YSb3S6 [P21/m, #11] was studied in r2SCAN+rVV10 and r2SCAN, where its electron polaron coupling constant α equals 1.48, its polaron binding energy E_pol (electron) equals 37 meV, its electron polaron effective mass equals 0.70 m₀, its Fröhlich polaron coupling constant for holes equals 1.91, its polaron binding energy E_p (holes) equals 48 meV and its hole effective mass including the polaron correction equals 1.3 m₀. Within r2SCAN+U, Dy2VO5 [P21/c, #14] is found to have an electron effective mass of 6.80 m₀. Within SevenNet-0+D3(BJ) (machine-learned potential), Zn5S4Te [R3m] (at 3 GPa) is found to have a minimum optical phonon frequency ω_min at the Γ point (imaginary modes negative) of 22.19 1/cm. Within r²SCAN, Ni3Al4 [Ia-3d] is found to have an EFG tensor eigenvalue V_zz for Ni of -1.36 ×10²¹ V/m², an asymmetry parameter η of the Ni EFG tensor of 0.18, a modulus of the nickel nuclear quadrupole coupling e²Qq/h of 5.34 MHz and a highest ν_NQR(Ni) of 2.69 MHz. Hf6CNO [P312] (-3% uniaxial strain along [1-100]) was studied in PBEsol, where its DOS within ~0.2 eV of E_F equals 0.669 states/eV per atom, its energy difference ΔE with respect to the unstrained lattice equals 12.01 meV/atom and its σ (uniaxial, tension positive) equals -8.232 GPa. Within r²SCAN, Fe5SiC [Cmc21, #36] is found to have a volume of 10.5 A^3/atom. C15 YbPt2 was studied in r²SCAN, where its EFG tensor eigenvalue V_zz for Yb equals 0.00 ×10²¹ V/m². Within r²SCAN, Sc2PtIn8 [P4/mmm] is found to have a density of states at the Fermi level with spin-orbit coupling of 0.39 per eV per atom.